1. PdSbTe4 (P2/m): r2SCAN+rVV10 DOS-weighted average of E − E$_F$ over occupied Te 5s states -11.53 eV, Te 5p orbital occupancy per atom 4.1, DOS-weighted average of E − E$_F$ over occupied Te 5p states -3.22 eV
2. Y$_2$TeSe (P6$_3$/mmc, No. 194): r2SCAN+rVV10 DOS-weighted average of E − E$_F$ over occupied Se 4p states -5.46 eV
3. Np2AuSb4 (P-4m2): r2SCAN+rVV10 DOS-weighted average of E − E$_F$ over occupied Sb 5s states -9.13 eV, Sb 5p orbital occupancy per atom 3.3, DOS-weighted average of E − E$_F$ over occupied Sb 5p states -2.56 eV
4. TiInSe$_2$ (R3m, No. 160): r2SCAN DOS-weighted average of E − E$_F$ over occupied Se 4p states -3.62 eV
5. Bi$_4$InBa$_2$ (I4/mmm, No. 139): r2SCAN+rVV10 DOS-weighted average of E − E$_F$ over occupied Bi 6s states -10.47 eV, Bi 6p orbital occupancy per atom 3.6, DOS-weighted average of E − E$_F$ over occupied Bi 6p states -1.98 eV
6. Bi$_3$Eu$_5$ (P6$_3$/mcm, No. 193): r2SCAN+rVV10 DOS-weighted average of E − E$_F$ over occupied Bi 6p states -2.19 eV
7. LaAsTe (P4/nmm, No. 129): r2SCAN+rVV10 DOS-weighted average of E − E$_F$ over occupied As 4p states -2.13 eV, Te 5s orbital occupancy per atom 1.7, DOS-weighted average of E − E$_F$ over occupied Te 5s states -10.29 eV, Te 5p orbital occupancy per atom 4.4, DOS-weighted average of E − E$_F$ over occupied Te 5p states -1.95 eV
8. Bi$_4$InBa$_4$ (P4$_2$/nmc, No. 137): r2SCAN+rVV10 DOS-weighted average of E − E$_F$ over occupied Bi 6s states -9.79 eV, Bi 6p orbital occupancy per atom 4.4, DOS-weighted average of E − E$_F$ over occupied Bi 6p states -1.01 eV
9. telluronevskite (Bi$_3$TeSe$_2$): r2SCAN+rVV10 DOS-weighted average of E − E$_F$ over occupied Te 5p states -2.97 eV, Se 4p orbital occupancy per atom 4.4, DOS-weighted average of E − E$_F$ over occupied Se 4p states -3.27 eV
10. SnLa$_4$P$_2$ (I-42d, No. 122): r2SCAN+rVV10 DOS-weighted average of E − E$_F$ over occupied Sn 5p states -1.56 eV, P 3p orbital occupancy per atom 3.7, DOS-weighted average of E − E$_F$ over occupied P 3p states -2.76 eV
11. YZnTe2 (Amm2): r2SCAN+rVV10 DOS-weighted average of E − E$_F$ over occupied Te 5p states -3.25 eV
12. Sn$_2$Sb$_2$Te$_5$ (P-3m1, No. 164): r2SCAN+rVV10 DOS-weighted average of E − E$_F$ over occupied Sb 5p states -4.19 eV, Te 5s orbital occupancy per atom 1.8, DOS-weighted average of E − E$_F$ over occupied Te 5s states -11.61 eV, Te 5p orbital occupancy per atom 4.2, DOS-weighted average of E − E$_F$ over occupied Te 5p states -3.15 eV
13. Th$_6$As$_2$P$_3$S (C2/m, No. 12): r2SCAN+rVV10 DOS-weighted average of E − E$_F$ over occupied As 4p states -3.10 eV, P 3p orbital occupancy per atom 3.6, DOS-weighted average of E − E$_F$ over occupied P 3p states -3.35 eV, S 3p orbital occupancy per atom 4.4, DOS-weighted average of E − E$_F$ over occupied S 3p states -5.09 eV
14. CrSb$_2$Se$_4$ (C2/m, No. 12): r2SCAN+rVV10 DOS-weighted average of E − E$_F$ over occupied Se 4p states -3.93 eV
15. VPuCl$_6$ (C2/m, No. 12): r2SCAN+U+rVV10 DOS-weighted average of E − E$_F$ over occupied Cl 3p states -3.42 eV
16. MgLaTe$_2$ (Amm2, No. 38): r2SCAN+rVV10 DOS-weighted average of E − E$_F$ over occupied Te 5p states -3.27 eV
17. Ag$_2$NaSbBr$_8$ (P2/m, No. 10): r2SCAN+rVV10 DOS-weighted average of E − E$_F$ over occupied Br 4p states -2.27 eV
18. InCuPoSe (I2$_1$2$_1$2$_1$, No. 24): r2SCAN+rVV10 DOS-weighted average of E − E$_F$ over occupied Po 6p states -3.01 eV, Se 4p orbital occupancy per atom 4.7, DOS-weighted average of E − E$_F$ over occupied Se 4p states -3.87 eV
19. AgEuAs (P6$_3$/mmc, No. 194): r2SCAN DOS-weighted average of E − E$_F$ over occupied As 4s states -11.51 eV, As 4p orbital occupancy per atom 4.0, DOS-weighted average of E − E$_F$ over occupied As 4p states -3.12 eV
20. La$_4$SrTe$_5$ (C2/m, No. 12): r2SCAN+rVV10 DOS-weighted average of E − E$_F$ over occupied Te 5p states -3.93 eV
21. La$_8$Ge$_3$PTe$_4$ (R-3m, No. 166): r2SCAN+rVV10 DOS-weighted average of E − E$_F$ over occupied Te 5p states -3.34 eV
22. SnBi$_3$Ag$_3$Se$_8$ (R-3m, No. 166): r2SCAN+rVV10 DOS-weighted average of E − E$_F$ over occupied Sn 5s states -8.18 eV, Sn 5p orbital occupancy per atom 2.1, Se 4p orbital occupancy per atom 4.6, DOS-weighted average of E − E$_F$ over occupied Se 4p states -3.08 eV
23. Ge3Se2S (C2/m): r2SCAN DOS-weighted average of E − E$_F$ over occupied S 3p states -4.24 eV
24. InAg$_2$Se$_2$S (Cc, No. 9): r2SCAN+rVV10 DOS-weighted average of E − E$_F$ over occupied Se 4p states -2.63 eV, S 3p orbital occupancy per atom 4.8, DOS-weighted average of E − E$_F$ over occupied S 3p states -2.93 eV
25. MnMoLa$_2$Si$_2$C (Cm, No. 8): r2SCAN DOS-weighted average of E − E$_F$ over occupied Mn 3d states -2.69 eV, Si 3p orbital occupancy per atom 3.0, DOS-weighted average of E − E$_F$ over occupied Si 3p states -2.51 eV, C 2p orbital occupancy per atom 3.2, DOS-weighted average of E − E$_F$ over occupied C 2p states -3.09 eV
26. Sn$_4$AsTe$_2$Se (P2/m, No. 10): r2SCAN+rVV10 DOS-weighted average of E − E$_F$ over occupied Se 4p states -3.48 eV
27. Bi$_5$In$_2$Ca (I4/mmm, No. 139): r2SCAN+rVV10 DOS-weighted average of E − E$_F$ over occupied Bi 6p states -2.69 eV
28. Ba3Y4Te8 (C2/m): r2SCAN+rVV10 DOS-weighted average of E − E$_F$ over occupied Te 5p states -3.48 eV
29. La$_4$GeSbS$_2$ (P2/m, No. 10): r2SCAN+rVV10 DOS-weighted average of E − E$_F$ over occupied Ge 4p states -1.21 eV, Sb 5s orbital occupancy per atom 1.4, DOS-weighted average of E − E$_F$ over occupied Sb 5s states -9.04 eV, Sb 5p orbital occupancy per atom 3.6, DOS-weighted average of E − E$_F$ over occupied Sb 5p states -2.19 eV, S 3p orbital occupancy per atom 4.6